* Cd1 In4 P4 Se1 (R3m), conduction electrons: r2SCAN + spin-orbit coupling Seebeck coefficient at 900 K (doping 1e+18 per cm³) -331 μV/K, Seebeck coefficient at 900 K (doping 1e+19 per cm³) -157 μV/K
* In2Se3-oct/GeH van der Waals heterostructure: HSE06 with r2SCAN's spin-orbit shift (remark: unreliable, as it has next to no gap) theoretical lower sheet's gap 1.95 eV, theoretical upper sheet's gap 1.50 eV